tetragonal HfTiGa₂ intermetallic [I4₁md]
functional: r2SCAN
E_above_hull: 42 meV atom⁻¹
cohesive energy per atom: 4.71 eV per atom
density of states at the Fermi energy: 0.35 per eV per atom
Sommerfeld constant without mass enhancement: 3.36 mJ/(mol K²)
D$_{calc}$: 8.67 g/cm^3
formation energy per atom including spin-orbit coupling: -0.524 eV per atom

Ta4MoRh [P4/mmm]
functional: r2SCAN
E_above_hull: 47 meV atom⁻¹
cohesive energy per atom: 7.43 eV per atom
density of states at the Fermi energy: 0.57 per eV per atom
Sommerfeld constant without mass enhancement: 7.98 mJ/(mol K²)
D$_{calc}$: 15.17 g/cm^3
formation energy per atom including spin-orbit coupling: -0.284 eV per atom

Mg3Cu4Al2 [C2/m]
functional: r2SCAN
E_above_hull: 103 meV atom⁻¹
cohesive energy per atom: 3.23 eV per atom
density of states at the Fermi energy: 0.26 per eV per atom
Sommerfeld constant without mass enhancement: 5.49 mJ/(mol K²)
D$_{calc}$: 4.36 g/cm^3

Ti$_{3}$O$_{2}$ [R$\bar{3}$c]
functional: r2SCAN
E_above_hull: 55 meV atom⁻¹
cohesive energy per atom: 6.21 eV per atom
density of states at the Fermi energy: 0.25 per eV per atom
Sommerfeld constant without mass enhancement: 2.95 mJ/(mol K²)
D$_{calc}$: 5.25 g/cm^3

La$_{5}$Sn$_{3}$ [I4/mcm]
functional: r2SCAN
E_above_hull: 0.0 meV atom⁻¹
cohesive energy per atom: 4.51 eV per atom
density of states at the Fermi energy: 0.83 per eV per atom
Sommerfeld constant without mass enhancement: 15.68 mJ/(mol K²)
D$_{calc}$: 6.53 g/cm^3
formation energy per atom including spin-orbit coupling: -0.835 eV per atom

K$_{4}$CePa$_{3}$O$_{12}$ [Im$\bar{3}$m]
functional: r2SCAN
E_above_hull: 49 meV atom⁻¹
cohesive energy per atom: 6.19 eV per atom
density of states at the Fermi energy: 0.41 per eV per atom
Sommerfeld constant without mass enhancement: 19.2 mJ/(mol K²)
D$_{calc}$: 5.92 g/cm^3
formation energy per atom including spin-orbit coupling: -3.195 eV per atom

Pd$_{2}$Cu$_{2}$Ag$_{3}$ [Cmmm]
functional: r2SCAN
E_above_hull: 52 meV atom⁻¹
cohesive energy per atom: 3.55 eV per atom
density of states at the Fermi energy: 0.30 per eV per atom
Sommerfeld constant without mass enhancement: 4.90 mJ/(mol K²)
D$_{calc}$: 10.5 g/cm^3

tungsten diboride (WB2) [Pmmn]
functional: r2SCAN
E_above_hull: 13 meV atom⁻¹
cohesive energy per atom: 7.14 eV per atom
density of states at the Fermi energy: 0.14 per eV per atom
Sommerfeld constant without mass enhancement: 0.99 mJ/(mol K²)
D$_{calc}$: 11.94 g/cm^3
formation energy per atom including spin-orbit coupling: -0.344 eV per atom
measured: WB2 (hexagonal): density 12.75 g/cm³

Sc$_{5}$GeTe$_{5}$ [C2/m]
functional: r²SCAN+rVV10
E_above_hull: 17 meV atom⁻¹
cohesive energy per atom: 4.78 eV per atom
density of states at the Fermi energy: 0.27 per eV per atom
Sommerfeld constant without mass enhancement: 6.9 mJ/(mol K²)
D$_{calc}$: 5.39 g/cm^3
formation energy per atom including spin-orbit coupling: -1.345 eV per atom

La2Pd2SiAs [P-6m2]
functional: r2SCAN
E_above_hull: 68 meV atom⁻¹
cohesive energy per atom: 5.11 eV per atom
density of states at the Fermi energy: 0.41 per eV per atom
Sommerfeld constant without mass enhancement: 5.88 mJ/(mol K²)
D$_{calc}$: 7.28 g/cm^3

Ba2VSe5 [Cm]
functional: r²SCAN+rVV10
E_above_hull: 105 meV atom⁻¹
cohesive energy per atom: 4.30 eV per atom
density of states at the Fermi energy: 0.22 per eV per atom
Sommerfeld constant without mass enhancement: 4.24 mJ/(mol K²)
D$_{calc}$: 5.02 g/cm^3

C14 LuMg$_{2}$ [P6$_{3}$/mmc]
functional: r2SCAN
E_above_hull: 0.0 meV atom⁻¹
cohesive energy per atom: 2.63 eV per atom
density of states at the Fermi energy: 0.76 per eV per atom
Sommerfeld constant without mass enhancement: 5.34 mJ/(mol K²)
D$_{calc}$: 5.01 g/cm^3

NiAu$_{6}$ [C2/m]
functional: r2SCAN
E_above_hull: 78 meV atom⁻¹
cohesive energy per atom: 3.52 eV per atom
density of states at the Fermi energy: 0.45 per eV per atom
Sommerfeld constant without mass enhancement: 7.42 mJ/(mol K²)
D$_{calc}$: 17.52 g/cm^3

La$_{3}$Au$_{3}$Zn [C2/m]
functional: r2SCAN
E_above_hull: 40 meV atom⁻¹
cohesive energy per atom: 4.15 eV per atom
density of states at the Fermi energy: 0.82 per eV per atom
Sommerfeld constant without mass enhancement: 13.58 mJ/(mol K²)
D$_{calc}$: 9.83 g/cm^3
formation energy per atom including spin-orbit coupling: -0.813 eV per atom

CuMg$_{6}$ZnO$_{8}$ [P4/mmm]
functional: r2SCAN
E_above_hull: 36 meV atom⁻¹
cohesive energy per atom: 4.89 eV per atom
density of states at the Fermi energy: 0.06 per eV per atom
Sommerfeld constant without mass enhancement: 2.2 mJ/(mol K²)
D$_{calc}$: 4.47 g/cm^3

SrMnNb$_{2}$N$_{4}$ [Cmcm]
functional: r2SCAN
E_above_hull: 83 meV atom⁻¹
cohesive energy per atom: 5.69 eV per atom
density of states at the Fermi energy: 0.09 per eV per atom
Sommerfeld constant without mass enhancement: 1.76 mJ/(mol K²)
D$_{calc}$: 6.63 g/cm^3